DFT results

monoclinic RuFeTa6 (C2/m, No. 12), superlattice with a 2 + 2 repeat by PET-OMat-S (machine-learned potential) -> bulk modulus 205 GPa
BaAg2SnTeS3 (P1) by r2SCAN+rVV10 -> energy above hull 56 meV/atom, cohesive energy 3.80 eV/atom, density 5.39 g/cm³, formation energy with spin-orbit coupling -0.828 eV/atom
Fm-3m TiN(100) on Fm-3m TmN(100) by r2SCAN+rVV10 with HSE06 band edges (remark: this method failed a lab check: a barrier's change between two metals on one substrate; 4f levels left out) -> electron barrier -0.326 eV, hole barrier 1.26 eV
Ag5AuF4 (Cm) by r2SCAN shifted to the HSE06 gap -> computed onset above band gap 0.13 eV, onset of direct absorption at 10 per μm 2.84 eV, direct absorption at 589 nm 0.00 per μm, efficiency of an ideal solar cell 0.5 μm thick by direct absorption 16.5 %